Simulation summary

compound; symmetry; method; result
tetragonal lanthanum scandium arsenide La2ScAs2; P4/mbm, No. 127; r2SCAN; mean spins with what they induce (Sc) 0.63 μB
tetragonal yttrium iridium phosphide YIr2P; I4_1/amd, No. 141; r2SCAN; "absorption of a small sphere in water (400 to 700 nm) 13 μm²/μm³; absorption of a small sphere in water (700 to 1350 nm) 4.7 μm²/μm³"
orthorhombic Sr4Au6AlGa intermetallic; Fmm2, No. 42; PBEsol; density of states within about 0.4 eV of the Fermi level 0.525 states/eV per atom
tetragonal calcium tin oxide Ca5Sn3O; I4/mcm, No. 140; r2SCAN; net magnetic moment 0.05 μB per atom